gallium aluminum sulfide (GaAlS3) (R3c) was studied in r2SCAN meta-GGA, where its cell volume (hexagonal axes) equals 529.7 Å³ and its number of atoms in the cell equals 30.
half-Heusler AuMnSb was studied in BEEF-vdW, where its unit-cell volume (12 atoms) equals 277.0 Å³.
tin disulfide (I-42d) was studied in DFT (PBEsol), where its conventional cell volume equals 329.2 Å³ and its number of atoms in the cell equals 12.
Within r2SCAN meta-GGA, ordered Zn0.25Cd0.75SbP (P1) is found to have a unit cell volume (12 atoms) of 309.4 Å³ and a volume per atom of 25.78 Å³.
LaOS (Cmce) was studied in r2SCAN+rVV10, where its unit cell volume (Z = 8) equals 463.9 Å³ and its volume per atom equals 19.33 Å³.
Within r2SCAN meta-GGA, MnCo2Al4 (R-3m) is found to have a volume of the conventional unit cell (hexagonal axes, 21 atoms) of 277.2 Å³.
Within GFN1-xTB (tight binding), SnSi11 (Pmm2) is found to have a cell volume V (12 atoms) of 271.6 Å³.
Within r2SCAN+rVV10, SbO(PO4) (C2/c) is found to have a cell volume (28 atoms) of 344.1 Å³ and a volume per atom of 12.29 Å³.
zirconium niobium nitride (Zr3Nb2N5) (R-3m) was studied in r2SCAN meta-GGA, where its unit-cell volume (hexagonal axes, 30 atoms) equals 345.1 Å³.
Co4RuNi3Si3Ge (Pm) was studied in r2SCAN meta-GGA, where its unit cell volume equals 133.9 Å³ and its number of atoms in the cell equals 12.
ordered In0.5Ga0.5N (P3m1) was studied in DFT-LDA, where its unit-cell volume (4 atoms) equals 52.78 Å³.
the Ca-Au-Zn-In compound CaAu4ZnIn (I-4m2) was studied in r2SCAN meta-GGA, where its unit cell volume equals 271.9 Å³, its number of atoms in the cell equals 14 and its volume per atom equals 19.42 Å³.